Task: estimate the r2SCAN meta-GGA result for YAg2InS4 (Imma).
Answer: hole mass parallel to the c-axis 0.41 m_0, hole mass along the a-axis 1.1 m_0 and hole effective mass along the b axis 1.1 m_0

Task: estimate the r2SCAN meta-GGA result for Na2GeTeO6 (P-31c, #163).
Answer: hole eff. mass (ab plane) 16 m_0 and hole mass parallel to the c-axis 32 m_0

Q: What does r2SCAN+rVV10 give for Ag3InGa8Se14 (Cm, #8)?
A: The hole effective mass along [10−1] is 0.45 m_0, the hole effective mass at 17° from [101] is 5.3 m_0 and the hole effective mass along the b axis is 5.9 m_0.

Q: What does r2SCAN meta-GGA give for RbPt2S3 (R-3m, #166)?
A: The hole eff. mass (ab plane) is 1.6 m_0 and the hole mass parallel to the c-axis is 2.6 m_0.

Task: estimate the r2SCAN meta-GGA result for cubanite (CuFe2S3) (Pnma, #62).
Answer: hole mass parallel to the c-axis 1.3 m_0, hole mass along the a-axis 1.6 m_0 and hole effective mass along the b axis 2.1 m_0

Task: estimate the r2SCAN meta-GGA result for BeCdSi2P4 (I-4, #82).
Answer: hole eff. mass (ab plane) 0.46 m_0 and hole mass parallel to the c-axis 0.49 m_0

Q: What does r2SCAN+rVV10 give for BaCa2SbP (P4mm, #99)?
A: The hole eff. mass (ab plane) is 1.5 m_0 and the hole mass parallel to the c-axis is 3.5 m_0.

Task: estimate the r2SCAN+rVV10 result for C16H12N4S2 (P-1, #2).
Answer: hole mass 12° off the a-axis 8.1 m_0 and hole effective mass at 19° from the normal to the ac plane 46 m_0